When Ti5WIn2 (I4/mmm) is calculated with r²SCAN, the unit cell volume is 283.2 Å³ and the number of formula units Z is 2.
We ran GGA-PBEsol on InSnTe2 (P4/mmm) and found that its volume of the unit cell is 119.8 Å³ and its number of formula units Z is 1.
We ran LDA on SnSe (P21/m) and found that its cell volume is 101.8 Å³ and its number of atoms in the cell is 4.
We ran HSE on monoclinic K<sub>6</sub>PbMgSc<sub>4</sub>S<sub>12</sub> (P2/m) and found that its conventional cell volume (24 atoms) is 560.9 Å³ and its volume per atom is 23.37 Å³.
We ran r²SCAN on orthorhombic ReCo<sub>2</sub>B<sub>4</sub> (Immm) and found that its volume of the unit cell (Z = 2) is 113.3 Å³.
When MgNiGaO4 (Imma) is calculated with MACE-MPA-0 (machine-learned potential), the unit cell volume (Z = 4) is 288.1 Å³ and the volume per atom is 10.29 Å³.
When tetragonal TaNbZn (P4/nmm) is calculated with HSE12, the volume of the unit cell (6 atoms) is 103.3 Å³.
We ran r²SCAN on orthorhombic GdPd<sub>5</sub> (Cmmm) and found that its volume of the unit cell (Z = 2) is 199.3 Å³ and its volume per atom is 16.61 Å³.